Computed values

| compound | symmetry | system | experiment | functional | remark | result |
|---|---|---|---|---|---|---|
| In$_4$NPAs$_2$ | P1 | 58% unlike-species pairs, P1 ordering | - | PET-OMat-S (machine-learned potential) | - | formation energy -0.1 eV per atom |
| Na-Sr-Hg compound NaSrHg$_2$ | Amm2 | - | - | DFT-r2SCAN | - | ratio of the second-greatest to the greatest of the three principal plasma energies 0.71 |
| Gd-Pt-Au compound GdPtAu | Pnma | - | - | DFT-r2SCAN | the magnetic order is undecided | largest atomic moment 7.06 μB; magnetisation 1.33 T; size of the spin polarisation at Fermi level 18 %; lead of parallel spins over the best other order 3 meV per magnetic atom |
| ordered K$_{0.5}$Li$_{0.5}$F | I$\bar{4}$2d | - | - | DFT-HSE06 | - | net magnetic moment 0.0 μB per atom |
| 2H-carborundum | P6$_3$mc | - | band gap 3.2 eV (2H) | HSEsol | - | calculated band gap 3.1 eV |
| ordered ScMg$_{1.5}$Cd$_{1.5}$ | P$\bar{4}$m2 | - | - | phonons alone in PBEsol, at 300 K | - | mean free path of electrons at 300 K 13.0 nm |
| LuGeSe$_3$ | R$\bar{3}$ | - | - | r2SCAN+rVV10 | - | density 6.13 g/cm³; energy above competing phases 15 meV/atom; cohesive energy 4.52 eV/atom |
| elemental ruthenium | - | (10$\bar{1}$0) slab, 9.3 Å thick | - | DFT-r2SCAN | doubtful: it includes the strain energy of another functional's geometry | surface energy 3.2 J/m² |
| V$_4$FeB$_2$P | I4/mcm | - | - | DFT-r2SCAN | - | density 6.16 g/cm³; energy above competing phases 25 meV/atom; cohesive energy 5.69 eV/atom; states at Fermi level 0.59 per eV per atom |
| LaZnSbO | P4/nmm | - | - | r2SCAN+rVV10 | - | calculated least direct gap 0.18 eV |
| SbAsO$_4$ | P2$_1$/m | - | - | G0W0 with spin-orbit coupling | - | calculated band gap 5.6 eV |
| 1T-zirconium(IV) selenide | - | - | - | G0W0 from r2SCAN (with r2SCAN's spin-orbit coupling added) | - | calculated least direct gap by G0W0 with spin-orbit coupling 1.97 eV; calculated excess of the least direct gap over the band gap by G0W0 with spin-orbit coupling 0.73 eV |
| Hf-Nb compound Hf$_2$Nb$_3$ | Fmmm | (010) slab, 4.9 Å thick | - | DFT-PBEsol | doubtful: it includes the strain energy of another functional's geometry | surface energy 2.1 J/m² |
| BaPd2Si | Pnma | - | - | DFT-r2SCAN | - | density 6.76 g/cm³; energy above competing phases 4 meV/atom; cohesive energy 4.48 eV/atom; states at Fermi level 0.28 per eV per atom |
| BaZnSi | P63/mmc | - | - | DFT-r2SCAN | - | density 4.76 g/cm³; states at Fermi level 0.206 per eV per atom |
| cesium molybdenum chloride (Cs$_3$Mo$_2$Cl$_9$) | R3m | - | - | r2SCAN+U+rVV10 | - | largest atomic moment 2.05 μB; magnetisation 0.00 T; lead of parallel spins over the best other order -46 meV per magnetic atom |